Simulation summary

IrTe2 in P-3m1
functional: vdW-DF-cx
volume of the unit cell (Z = 1): 71.97 Å³

NiCaO in P4$_2$/mmc
functional: optB86b-vdW
unit-cell volume: 86.40 Å³
number of formula units Z: 2

NbTaMg$_4$O$_9$ in P3c1
functional: PBEsol
unit cell volume (Z = 2): 322.3 Å³

Hf$_2$S in P-3m1
functional: PET-MAD-S 1.6 (machine-learned potential)
unit cell volume: 57.83 Å³
number of formula units Z: 1

Al$_3$Mg in Fmmm
functional: r2SCAN+rVV10+SOC
volume of the conventional unit cell: 276.3 Å³
number of atoms in the cell: 16

PbAgBr$_2$Cl in Pm
functional: HSE06
unit cell volume: 186.2 Å³
number of atoms in the cell: 5

Nd2AlNO3 in I4mm
functional: PBEsol
unit cell volume: 166.2 Å³
number of atoms in the cell: 14

Ni$_6$HfSb in P4/mmm
functional: SevenNet-l3i5 (machine-learned potential)
unit-cell volume: 102.9 Å³
number of atoms in the cell: 8
volume per atom: 12.86 Å³

MoTi$_4$ in R-3m
functional: EAM (force field)
volume of the conventional unit cell (hexagonal axes, Z = 3): 259.8 Å³

Fe$_3$Te$_2$Se in Cmm2
functional: r2SCAN+rVV10
volume of the conventional unit cell: 568.6 Å³
number of atoms in the cell: 24

ZnSe$_2$O$_5$ in C2/c
functional: PBEsol
unit cell volume (32 atoms): 423.1 Å³

MoW$_4$Ta in P2$_1$/m
functional: r2SCAN
cell volume (12 atoms): 193.8 Å³

Ga$_8$Co$_2$Mn in Cmmm
functional: r2SCAN
unit cell volume: 356.2 Å³
number of atoms in the cell: 22

Cu$_2$PdTi in Pmmn
functional: r2SCAN
unit cell volume (8 atoms): 107.2 Å³
volume per atom: 13.40 Å³

L12 Al$_3$Sc in Pm-3m
functional: PBE
unit cell volume: 69.24 Å³
number of formula units Z: 1

AlGa$_2$N$_3$ in Imm2
functional: r2SCAN
volume of the unit cell: 133.0 Å³
number of atoms in the cell: 12